* PbAg2SiS3Se [P1]: PET-OMAD-S (machine-learned potential) lowest optical phonon at the zone centre (negative if imaginary) 25.76 cm⁻¹
* CuCrGeS4 [Imma]: r2SCAN (remark: without LO-TO splitting) highest zone-center phonon 393 cm-1